Simulation summary

Formula	Symmetry	System	Theory	Result
RbYVCl6	P-31c	-	HSE06	sizes of the largest moments within atomic spheres (V) 2.51 μB
Pt₄PdNi₄	I4/mmm	-	r²SCAN	states at the Fermi level per eV per atom of its element (Ni 3d) 1.63; states at the Fermi level per eV per atom of its element (Pd 4d) 0.80; states at the Fermi level per eV per atom of its element (Pt 5d) 0.69
InAg₂	Cmcm	-	r²SCAN	elastic constant (C11) 120 GPa; elastic constant (C12) 63.2 GPa; elastic constant (C13) 68.5 GPa; elastic constant (C22) 116 GPa; elastic constant (C23) 65.5 GPa; elastic constant (C33) 129 GPa
chalcopyrite MgSnAs2	I-42d	-	derived from AMSET without the carriers' screening of phonons (r²SCAN's bands fitted to HSE06's, with spin-orbit coupling), and from the phonons' Boltzmann equation (r²SCAN)	peak figure of merit with holes at 600 K for the lattice scaled from 300 K 0.181
PtLaO₃	C2/m	-	r²SCAN	elastic constant (C44) 105 GPa; elastic constant (C55) 28.6 GPa; elastic constant (C66) 22.1 GPa; elastic constant (C15) 12.9 GPa; elastic constant (C25) 2.6 GPa; elastic constant (C35) 38.0 GPa
Al₂O₃	P2/c	-	r²SCAN	mean Bader basin volume (Al) 3.3 Å³; mean Bader basin volume (O) 13.1 Å³
Mn0.5Ti0.5B	Pnma	random alloy	r²SCAN	volume 10 Å³/atom
InSn4Bi	C2/m	-	r²SCAN	interband ε2 (3 eV) 9.1; interband ε2 (5 eV) 2.4